First-principles data

Formula; Space group; System; Method; Result
ordered HgGeAs1.5P0.5(110) slab; C2; As-terminated, with Ge beneath; r2SCAN+rVV10; electron work function 5.18 eV
IrAu8; I4/mmm; -; r2SCAN meta-GGA; "5d orbital population per Ir atom (occupied states) 8.3; iridium 5d band centre (filled states only, Fermi level at zero) -1.66 eV; 5d orbital population per Au atom (occupied states) 9.7; gold 5d band centre (filled states only, Fermi level at zero) -4.20 eV"
MgGe(PO4)2; C2/m; at 600 K; r2SCAN meta-GGA; "κ-weighted median phonon group velocity for transport along the most conductive direction 3.6 km s⁻¹; median lifetime of heat-carrying phonons along the direction of highest thermal conductivity 2.2 ps"
InP; P6_3/mmc; at 2 GPa; r2SCAN meta-GGA; lowest optical-branch frequency at the BZ center (negative for an imaginary mode) 72.84 1/cm